With r2SCAN shifted to the HSE06 gap, we obtain for BaSm2Sc2O7 (P42/mnm) (remark: 4f levels left out) an absorption threshold for vertical transitions at α = 1 μm⁻¹ of 5.86 eV, a theoretical absorption edge offset above E_g of 0.69 eV, an absorption threshold for vertical transitions at α = 10 μm⁻¹ of 6.25 eV, a direct-transition absorption coefficient α(589 nm) of 0.00 per μm and a theoretical maximum power conversion efficiency of a 0.5 μm thick solar cell from direct absorption of 0.0 %.

Calculations on strontium magnesium pyrophosphate (P21/c) with r2SCAN shifted to the HSE06 gap yield an absorption threshold for vertical transitions at α = 1 μm⁻¹ of 8.10 eV, a theoretical absorption edge offset above E_g of 0.71 eV, an absorption threshold for vertical transitions at α = 10 μm⁻¹ of 9.07 eV, a direct-transition absorption coefficient α(589 nm) of 0.00 per μm and a theoretical maximum power conversion efficiency of a 0.5 μm thick solar cell from direct absorption of 0.0 %.

With r2SCAN+U shifted to the HSE06 gap, we obtain for CsFe(SeO3)(SeO4) (R32) an absorption threshold for vertical transitions at α = 1 μm⁻¹ of 3.66 eV, a theoretical absorption edge offset above E_g of 0.02 eV, an absorption threshold for vertical transitions at α = 10 μm⁻¹ of 3.70 eV, a direct-transition absorption coefficient α(589 nm) of 0.00 per μm and a theoretical maximum power conversion efficiency of a 0.5 μm thick solar cell from direct absorption of 0.7 %.

With r2SCAN shifted to the HSE06 gap, we obtain for BaCd(SeO4)2 (R-3) an absorption threshold for vertical transitions at α = 1 μm⁻¹ of 5.81 eV, a theoretical absorption edge offset above E_g of 0.67 eV, an absorption threshold for vertical transitions at α = 10 μm⁻¹ of 6.33 eV, a direct-transition absorption coefficient α(589 nm) of 0.00 per μm and a theoretical maximum power conversion efficiency of a 0.5 μm thick solar cell from direct absorption of 0.0 %.